Within Boltzmann equation in r2SCAN+rVV10, with Al's mass set to 69.7, AgAuInAlTe4 (I-4) (temperature: 300, mass of: Al, mass: 69.7) is found to have a mean width of the phonons, as a share of their frequency, at 300 K by the Boltzmann equation in r2SCAN, with one element's mass changed of 9.87 %.